Simulation summary

According to r²SCAN, Hf2Pt2In in P4/mbm has a colour CIELAB (L*) of 77, a colour CIELAB (a*) of 3, a colour CIELAB (b*) of 2 and a colour CIELAB (C*) of 4.

At the r2SCAN+rVV10 level, monoclinic NaPb2LaSe4 in P2/m shows a hole mass (at 4° from c) of 0.42 m_e, a hole mass (at 4° from the normal to the bc plane) of 0.60 m_e and a hole mass (along b) of 1.7 m_e.

According to r²SCAN, tetragonal Pt9Cu2In in P4/mmm has an electrons per atom (filled shells, Pt 5d) of 9.0, a band centre from the Fermi level (filled shells, Pt 5d) of -3.37 eV, an electrons per atom (filled shells, Cu 3d) of 9.7, a band centre from the Fermi level (filled shells, Cu 3d) of -2.37 eV, an electrons per atom (filled shells, In 5s) of 1.1 and a band centre from the Fermi level (filled shells, In 5s) of -7.12 eV.

At the r2SCAN with HSE06 band edges level, a Bi vacancy in monoclinic Bi2TeO6 in P21/c (μ_i fixed by the host's decomposition phases) shows a formation energy with Fermi level in mid gap of 0.98 eV.

At the r²SCAN level, rhombohedral SrMg2P2O8 in R3m shows a mean electron mass of 0.48 m_e.

At the r2SCAN+rVV10 shifted to the HSE06 gap level, triclinic C12H14N2O10U in P-1 shows a refractive index at 589 nm (at 38° from b) of 1.65, a refractive index at 589 nm (at 36° from c) of 1.74 and a refractive index at 589 nm (at 34° from a) of 1.83.

At the r2SCAN+rVV10 with HSE06 band edges level, Fm-3m NaBr(110) on Cc Cu2SiS3(010), fit 2 shows a valence offset (film less substrate) of -2.70 eV and a conduction offset (film less substrate) of 0.134 eV.

According to r²SCAN, orthorhombic Sc3CoC4 in Immm has a bulk modulus of 183 GPa.